Calculated properties

Calculations on GaBiAg₂Se₄ in I4̄ with r²SCAN yield a min. optical phonon freq. at Γ (imag. as negative) of 14.48 cm-1.
Calculations on BaTb2O4 in Pnma with r²SCAN yield a vibrational frequency with the highest IR intensity of 243 cm-1, an infrared intensity IIR of the strongest IR-active phonon of 1969 km/mol, a total IR intensity of 5704 km/mol and a highest polar longitudinal optical phonon frequency of 579 cm-1.
Calculations on a-Ti₀.₆₂Si₀.₃₈O₂ with r2SCAN with HSE06's shift (remark: a learned potential made the glass) yield a calculated Tauc optical gap of 4.389 eV and a refractive index at a wavelength of 633 nm of 1.941.
With r2SCAN+rVV10, we obtain for cubic SrO (100) with an orthorhombic PtGeSe (010) overlayer an ideal work of separation of 0.43 J/m^2, a smallest cross-interface atomic separation of 3.34 Å and an interfacial dipole of 1.06 eV.